DFT results

compound & space group & system & theory & remark & electronic specific heat coefficient [mJ/(mol K²)] \\
\hline
Zr2NbWN4 & C2/m & - & PBEsol+DMFT & - & 6.032 \\
CoPtNiSi3 & Pmm2 & ε_[100] = -2.4%, uniaxial & PBEsol+DMFT & - & 8.730 \\
NiSi$_2$P$_3$ & No. 44 & +1.5% [001] uniaxial strain & PBEsol+DMFT & - & 3.654 \\
IrCoPbO$_6$ & No. 149 & - & PBEsol+DMFT & - & 14.643 \\
NiNb$_2$S$_4$Se$_2$ & No. 12 & [001], [010] shear strain component = +1.2% & PBEsol+DMFT & - & 4.581 \\
FePd2SeS & Ima2 & - & PBEsol+DMFT & - & 8.200 \\
ZrVBi & I4/mmm & on the lattice of ZrVSb & PBEsol+DMFT & - & 5.121 \\
Hf$_2$TaNiSi$_4$ & No. 25 & - & PBEsol+DMFT & - & 10.624 \\
TiNiP (001) & No. 62 & 3.4 Å slab & PBEsol+DMFT & - & 15.948 \\
V2IrCo & R-3m & - & PBEsol+DMFT & not the ground state & 63.28 \\
TiAl & Pnma & - & PBEsol+DMFT & - & 3.862 \\
PtNi$_2$Al$_3$ & No. 123 & - & PBEsol+DMFT & - & 5.646 \\
Heusler ZrNi$_2$In & No. 225 & - & PBEsol+DMFT & - & 10.528 \\
Ta2MoZn & P4/mmm & - & PBEsol+DMFT & - & 3.304 \\
Sr2IrRuFe2Ge4 & C222 & - & PBEsol+DMFT & - & 76.81 \\
Sc2CoIn & P4/mmm & - & PBEsol+DMFT & - & 10.152 \\
PtVMoS$_6$ & No. 8 & - & PBEsol+DMFT & - & 8.514 \\
PtRhCu$_{10}$ & No. 12 & - & PBEsol+DMFT & - & 12.95 \\
Mo2Ru7Co & P3m1 & - & PBEsol+DMFT & - & 30.00 \\
TiZn$_3$ & No. 123 & - & PBEsol+DMFT & - & 7.724 \\
V$_2$ZnN & No. 194 & - & PBEsol+DMFT & - & 9.212 \\
Co$_4$Ni$_5$In & No. 123 & - & PBEsol+DMFT & - & 220.0 \\
Sc$_3$Ti$_3$FeBi$_2$ & No. 189 & - & PBEsol+DMFT & - & 47.727 \\
ScCo$_2$Ag & No. 123 & - & PBEsol+DMFT & - & 46.72 \\
VSnS$_3$Se & No. 46 & (001) plane strained biaxially by -2% & PBEsol+DMFT & - & 22.608 \\
LaRuRhSiP & No. 5 & - & PBEsol+DMFT & - & 5.470 \\
HfMo$_2$Se$_2$Te$_4$ & No. 187 & - & PBEsol+DMFT & - & 4.230 \\
WFeRu6 & P4/mmm & +2.25% shear strain between [001] and [110] & PBEsol+DMFT & not the ground state & 38.792 \\
TaV7Cr2Mn2 & I4mm & - & PBEsol+DMFT & - & 29.74 \\
Fe3Al2Si & P-3m1 & - & PBEsol+DMFT & - & 21.492 \\
LaCo2P2 & P4/nmm & (100) surface, 4.0 Å film & PBEsol+DMFT & - & 19.170 \\
VSnO$_4$ (110) & No. 109 & 4.6 Å slab & PBEsol+DMFT & - & 6.240 \\